DFT results

When MnSnZn (No. 129) is calculated with TM (remark: not the ground state; doubtful: it includes the strain energy of another functional's geometry), the ΔE_f is -0.03 eV atom⁻¹.
We ran r²SCAN+rVV10 on Pt2SbTe (No. 160) and found that its ΔE_f is -0.32 eV atom⁻¹.
When Cd2Pb2S5Sn (No. 107) is calculated with GGA-PBEsol, the ΔE_f is -0.49 eV atom⁻¹.
When beta-germanium(II) telluride is calculated with HSE (remark: doubtful: it includes the strain energy of another functional's geometry), the ΔE_f is -0.01 eV atom⁻¹. In experiments on GeTe (R3m), the formation enthalpy is -33.4 kJ/mol (298 K).
We ran LDA on BaPt4Y (No. 216) (remark: doubtful: it includes the strain energy of another functional's geometry) and found that its ΔE_f is -0.84 eV atom⁻¹.
We ran r²SCAN on BeS4Zn3 (No. 160) and found that its ΔE_f is -1.00 eV atom⁻¹.
We ran r²SCAN+rVV10 on HSn16Te16 (No. 107) (spin-unpolarized) and found that its ΔE_f is -0.24 eV atom⁻¹.
When BeMgSe6Zn4 (No. 156) is calculated with GGA-PBEsol, the ΔE_f is -0.75 eV atom⁻¹.
We ran BEEF-vdW on Hf3Sn (No. 63) and found that its ΔE_f is -0.21 eV atom⁻¹.
When CdI2-type nickel ditelluride is calculated with r²SCAN+rVV10, the ΔE_f is -0.24 eV atom⁻¹. Experimentally, it has a formation enthalpy of -21 kcal/mol (298 K).
When Al3Ti4 (No. 191) is calculated with r²SCAN, the ΔE_f is -0.40 eV atom⁻¹.
When Ba3GeS5 (Pnma) is calculated with SCAN, the ΔE_f is -1.88 eV atom⁻¹.
When YScO3 (P63cm) is calculated with r²SCAN, the ΔE_f is -3.84 eV atom⁻¹.
We ran r²SCAN+rVV10 on PbSn3Cl8 (Pm-3m) and found that its ΔE_f is -1.22 eV atom⁻¹.
When Pd6AlGe (P4/mmm) is calculated with r²SCAN, the ΔE_f is -0.48 eV atom⁻¹.
We ran r²SCAN on Al2La6S14Si (No. 143) and found that its ΔE_f is -2.07 eV atom⁻¹.
When barium disulfide (No. 15) is calculated with r²SCAN+rVV10, the ΔE_f is -1.69 eV atom⁻¹.
We ran MS2 on Rh2PtTi2Al2 (R3m) (1 + 1 superlattice) (remark: doubtful: it includes the strain energy of another functional's geometry) and found that its ΔE_f is -0.91 eV atom⁻¹.
We ran r²SCAN on NbPd4Zn5 (No. 123) and found that its ΔE_f is -0.48 eV atom⁻¹.
We ran rSCAN on GeIr6Si (No. 121) and found that its ΔE_f is -0.25 eV atom⁻¹.
When SrAlSi (P63/mmc) is calculated with r²SCAN, the ΔE_f is -0.46 eV atom⁻¹.
We ran r²SCAN+U on A-site-ordered perovskite Cu3Fe4HoO12 (No. 204) and found that its ΔE_f is -1.62 eV atom⁻¹.
We ran HSE on O5Sr2Y2 (No. 123) and found that its ΔE_f is -3.08 eV atom⁻¹.
We ran r²SCAN on Mn2Rh5CuB2 (P4/mbm) and found that its ΔE_f is -0.43 eV atom⁻¹.